DFT results

Formula  Space group  Theory  Unit cell volume [Å³]  Number of formula units Z
ZnCu$_{2}$Mg$_{3}$  Cmmm, no. 65  PBEsol  188.5  2